Simulation summary

crystal & space group & functional & energy offset between the first and second valence bands [eV] \\
\hline
RbNa$_{2}$PmI$_{6}$ & R3, no. 146 & r2SCAN+rVV10 & 0.00 \\
Nb2SeSBr2 & Imm2 & r²SCAN & 0.48 \\
K$_{3}$Tl(SeO$_{4}$)$_{2}$ & P$\bar{3}$m1, no. 164 & r²SCAN & 0.51 \\
LiDyO2 & P21/c & r²SCAN & 0.00 \\
AcZnTaO$_{5}$ & C2/c, no. 15 & r²SCAN & 0.12 \\
Nd3TaO7 & C2221 & r²SCAN & 0.03 \\
K2Mo2O5(C2O4)2·2H2O & P21/c & r2SCAN+U+rVV10 & 0.00 \\
TlSc$_{2}$IO$_{8}$ & Cmmm, no. 65 & r²SCAN & 0.19 \\
CsSbCl4 & C2/m & r2SCAN+rVV10 & 0.05 \\
ThCs2I6 & Fm-3m, #225 & r2SCAN+rVV10 & 0.00 \\
Sr$_{3}$GeO & Pnma, no. 62 & r2SCAN+rVV10 & 0.00 \\
YKCs2Br6 & P21/c, #14 & r2SCAN+rVV10 & 0.00 \\